According to HSE06, the indium vanadium oxide InV2O6 (#5) has a largest sphere-integrated V moment magnitude of 0.75 μB.
At the HSE06 level, H in an interstitial position complexed with H in an interstitial position in argutite (germanium dioxide) shows a binding energy Eb ((H_i-H_i)[+2] from H_i[+1] + H_i[+1], energy cost of separating the pair) of -0.26 eV.
According to r2SCAN, BaHfP2O8 (#147) has a me* of 1.90 m0.
At the r2SCAN level, the scandium aluminum oxide Sc6Al2O (#225) shows a B0 of 84 GPa.
At the HSE06 level, the (001) surface of FePt2 intermetallic (#141) (17.2 Å slab) (remark: doubtful: it includes the strain energy of another functional's geometry) shows a surface energy of 2.12 J/m^2.
At the r2SCAN level, HgCd2O3 (Imm2) shows a reflectivity for light of wavelength 450 nm of 14 %, a reflectivity for light of wavelength 550 nm of 15 %, a reflectivity for light of wavelength 633 nm of 16 % and a reflectivity for light of wavelength 650 nm of 16 %.
At the r²SCAN, against HSE06's band edges level, N on O's site in Tl2U2O7 (Imma) shows a donor CTL below the CB minimum of 2.02 eV, a dopant acceptor ionization energy EA − EV of 1.37 eV and a deepest defect level measured from the nearest band edge of 1.37 eV.
At the r²SCAN+D3(BJ) level, CdZnCsBO3Cl2 (#146) shows a hole eff. mass (directional harmonic avg.) of 2.434 m0, a highest Gamma-point phonon wavenumber of the calculated cell of 1253 1/cm and an enthalpy of mixing ΔH_mix from the R32 end members CsZn2BO3Cl2 and CsCd2BO3Cl2 of -1.892 meV/atom.
According to r²SCAN+rVV10, CeTl3Sb2Se6 (#12) has an energy offset ΔE to the next same-spin valence band of 0.74 eV and an energy separation between the spin-up and spin-down valence-band maxima of 0.71 eV.
At the r2SCAN level, Tl3InAs2O8 (#12) shows an energy spacing of the two uppermost valence bands of 0.01 eV.
At the r²SCAN+rVV10 level, the tetragonal MoO2(100)/cubic Rh(110) interface, lattice match 2 shows an interface separation energy of 2.41 J/m^2, a closest atomic contact across the interface of 1.95 Å and a contact potential of 1.71 eV.
According to r2SCAN, KTiCO7P (#4) has an electron effective mass for density of states calculations of 20 m0, an effective density of states for electrons at T = 300 K of 2.3e+21 cm^-3, an energy offset of the second conduction band from the first of 0.00 eV, a m*_DOS,h of 33 m0, a VB effective density of states at 300 K of 4.8e+21 cm^-3 and an energy spacing of the two uppermost valence bands of 0.00 eV.
At the r2SCAN level, BaPtGa intermetallic (#198) shows a 400–700 nm absorption cross section per volume of a sphere in water in the small-particle limit of 17 μm²/μm³ and a 700–1350 nm absorption cross section per volume of a sphere in water in the small-particle limit of 9.2 μm²/μm³.
According to r2SCAN, Sc2MgSn2 (P4/mbm) has a first-neighbor distance r(Sn–Sn) of 2.81 Å, a minimum Mg–Sn interatomic distance of 2.90 Å and a minimum Sc–Sn interatomic distance of 2.93 Å.
According to HSE06, the calcium gold silver silicide CaAuAgSi2 (#22) has a D(E) averaged from about 0.4 eV below to about 0.4 eV above EF of 0.237 states/eV per atom.
At the r2SCAN level, HfZrGe2 (R-3m) shows a 4p orbital population per Ge atom (occupied states) of 3.0 and a mean energy of the filled germanium 4p states measured from the Fermi level of -2.66 eV.
At the r²SCAN+rVV10 level, the rubidium scandium oxide Rb9Sc8O16 (#65) shows a B0 of 26 GPa.
According to r2SCAN, MnSn3 intermetallic (#64) has a principal component of the electric field gradient at the manganese site of 0.48 ×10²¹ V/m², an EFG asymmetry (Mn) of 0.69, a magnitude of the Mn quadrupole coupling constant of 3.86 MHz and a max. NQR freq. (Mn) of 1.07 MHz.
According to HSE06, NiPtCu8 intermetallic (#83) has a formation enthalpy of -0.04 eV atom⁻¹.
According to PBEsol, P substituting for O (site 2 of 4) in CaTiGe2O7 (C2) (1 in 21) (remark: doubtful) has a calculated largest eigenvalue gap in the neighborhood of the Fermi level of 1.011 eV.
At the r2SCAN level, CoMnN2 (I-42d) shows a Curie temperature of 1160 K, a mean-field transition temperature TMF of 1600 K, a Weiss temperature θW of -1510 K and a magnon bandwidth of 516 meV.
According to r2SCAN, the (01-12) surface of Pt5Al2O4 (R-3m) has a surface energy of 1.67 J/m^2.
According to PET-MAD-S 1.6 (machine-learned potential), Pb3BeS3Se (#47) has a wavenumber of the lowest-lying optical phonon at the Brillouin zone centre (negative if imaginary) of -301.6 1/cm.
At the Boltzmann equation in the hybrid HSE06 level, copper metavanadate (#2) (remark: without scattering by spins) shows a κL anisotropy (max/min) at 300 K from the HSE06 phonon BTE of 2.76, a smallest eigenvalue of κ_lat (HSE06, phonon BTE, T = 300 K) of 2.36 W/(m K) and an average lattice thermal conductivity at 300 K (HSE06) of 4.47 W/(m K).
According to r2SCAN, the (110) surface of titanium copper boride TiCuB (#63) (outermost layer Cu, subsurface B) has a WF of 4.31 eV.
At the LDA level, ordered Mg0.5Zn0.5O (#115) shows an average volume per atom of 11.6 Å³/atom.
According to r²SCAN+rVV10, I-42d ZnSiAs2(100) on P4/nmm SnO(001) has an interface separation energy of 0.316 J/m^2, a closest atomic contact across the interface of 2.61 Å and a dipole potential step across the interface of 0.499 eV.
At the PBEsol level, a neutral Mn vacancy in BaMnCO3F2 (P63/m) (48-atom cell) shows a total spin moment ms of the cell of 23 μB and a largest on-site spin moment of 3.972 μB.
According to PET-OMat-S (machine-learned potential), the sodium silver selenide NaAgSe (#216) has a B0 of 37 GPa.
At the r2SCAN level, the (100) surface of aluminum titanium niobium oxide AlTiNbO6 (#102) shows a surface energy of 1.11 J/m^2.
According to r²SCAN, with independent particles, the platinum thorium selenide Pt2ThSe4 (#88) (gap: own, wavelength: 248, period: 100, width: 30, height: 150) has a Re(ñ) of the film at 248 nm of 2.70 and an optical constant k of the film at 248 nm of 1.96.
According to r2SCAN, the cesium americium fluoride Cs2AmF8 (#139) has an energy offset ΔE to the next same-spin valence band of 0.00 eV and an energy separation between the spin-up and spin-down valence-band maxima of 0.06 eV.